* InAlNSb in R3m: DFT (LDA) volume of the conventional unit cell (hexagonal axes) 252.8 Å³, number of formula units Z 3
* KNaTiGeO5 in P4/nmm: DFT-r2SCAN volume of the conventional unit cell (36 atoms) 494.3 Å³, volume per atom 13.73 Å³